At the DFT (r2SCAN) level, Ba2ZrTiS6 (Fm-3m) shows a volume of the conventional unit cell of 954.4 Å³, a number of formula units Z of 4 and a volume per atom of 23.86 Å³.